* V$_3$MoRu [C2/m]: DFT-r2SCAN (remark: metallic, and in good metals electrons carry most of the heat) Pugh's ratio B/G 2.23, longitudinal acoustic velocity 6.79 km/s, S-wave velocity V$_S$ 3.60 km/s, mean sound velocity v$_m$ 4.02 km/s, Debye temperature 501 K, theoretical minimum κ$_L$ 1.4 W/mK
* BaLaAu$_2$ [Pmn2$_1$]: DFT-r2SCAN (remark: metallic, and in good metals electrons carry most of the heat) Pugh's ratio B/G 3.08, longitudinal acoustic velocity 2.75 km/s, S-wave velocity V$_S$ 1.31 km/s, mean sound velocity v$_m$ 1.47 km/s, Debye temperature 141 K, theoretical minimum κ$_L$ 0.31 W/mK